Crystal & Space group & Method & Remark & Bulk modulus [GPa] & lab value \\
\hline
Hf3IrCu2 & P-3m1 & DFT (r2SCAN) & - & 159 & - \\
C$_2$H$_9$P$_2$O$_6$N & #2 & r2SCAN+rVV10 & - & 27 & - \\
Ca$_2$Au$_3$Zn$_6$ & #189 & DFT (r2SCAN) & - & 70 & - \\
RbAlBr6 & P1 & DFT (PBEsol) & - & 5 & - \\
WMoO6 & Amm2 & DFT (r2SCAN) & - & 130 & - \\
Ba2IrPtGe & P4/nmm & DFT (r2SCAN) & - & 52 & - \\
WMo$_3$ & #63 & DFT (r2SCAN) & - & 285 & - \\
Ca$_2$Pt$_2$In & #15 & DFT (r2SCAN) & - & 77 & - \\
ZrBeSi & #194 & DFT (r2SCAN) & - & 145 & - \\
ZrIrCoAl & #216 & PET-OMat-S (machine-learned potential) & - & 181 & - \\
NbSe3 & P21/m & vdW-DF3-opt2 & - & 48 & - \\
BaCa$_2$ZnS$_4$ & #63 & DFT (r2SCAN) & - & 55 & - \\
ZrNi$_2$Pt & #63 & DFT (r2SCAN) & - & 204 & - \\
MgBeTi$_2$V$_2$O$_8$ & #20 & r2SCAN+U & - & 176 & - \\
La$_6$Zn$_5$In & #65 & DFT (r2SCAN) & - & 48 & - \\
Er$_2$MgSe$_4$ spinel & - & r2SCAN+rVV10 & - & 60 & - \\
Ba6TeSe5 & C2/m & r2SCAN+rVV10 & - & 39 & - \\
MoAl$_4$ & #87 & MACE-MPA-0 (machine-learned potential) & doubtful: the cell is unstable against strain in DFT & 151 & - \\
BGO (bismuth orthogermanate) & - & DFT (r2SCAN) & - & 57 & - \\
OsOF$_3$ & #19 & DFT (r2SCAN) & - & 47 & - \\
CaMgSn & #129 & DFT (r2SCAN) & - & 43 & - \\
TiVInC & #186 & DFT (r2SCAN) & - & 141 & - \\
Er$_2$Al & #62 & DFT (r2SCAN) & - & 60 & - \\
UAs (uranium monoarsenide) & #221 & DFT (r2SCAN) & - & 103 & bulk modulus = 121.6 GPa (8-coordinate, high-pressure phase) \\